Computed values

According to r²SCAN, hexagonal Al4Ba3Si2 (P-62m) has a mean atomic volume of 29 A^3/atom.

At the r²SCAN level, trigonal Al2LaSb2 (P-3m1) shows a ρλ along the c-axis of 23.69 10⁻¹⁶ Ω m².

At the r²SCAN level, TlFeS2 (C2/m) shows a computed energy gap of 1.2 eV.

At the r2SCAN+rVV10 level, tetragonal BiBr4O4Y3 (P4mm) shows a density of 5.87 g/cm³, a ΔE vs. competing phases of 5 meV per atom and an atomisation energy per atom of 5.51 eV/atom.

According to r²SCAN, C15 Ir2Th has a min. plasma freq. over all directions of 4.13 eV, a maximum plasma frequency over all directions of 4.13 eV, a √⟨v_F²⟩ of 3.35 10⁵ m/s, a resistivity × mean free path (ρλ) of 10.4 10⁻¹⁶ Ω m², a ρ_0λ along the optimal transport axis of 10.4 10⁻¹⁶ Ω m² and a resistivity scaling figure of merit ρ_0 × λ (worst axis) of 10.4 10⁻¹⁶ Ω m².

At the r2SCAN+rVV10 level, monoclinic At6K2Ti (P21/c) (spin polarisation off) shows a density of 6.18 g/cm³.

At the r2SCAN+rVV10, against HSE06's band edges level, a lithium interstitial in orthorhombic BeSe2Zn (Pna21) shows a depth of the donor charge transition level from the CBM of 0.58 eV, an acceptor ionization energy of 3.12 eV and a deepest defect transition level, from the nearer of the VBM and CBM of 0.58 eV.

According to r²SCAN, orthorhombic BIrRa (Cmce) has a density of 10.43 g/cm³, an atomisation energy per atom of 5.34 eV/atom and a density of states at the Fermi level of 0.301 per eV per atom.